Simulation summary

Formula	Space group	Method	Wulff shape flatness (MLIP-relaxed slabs, no DFT relaxation)	Elongation of the Wulff construction from slabs optimized with a machine learning interatomic potential but not with DFT
Sc3Sb5O12	I-43m	a learned potential, on slabs that it relaxed and DFT didn't	1	1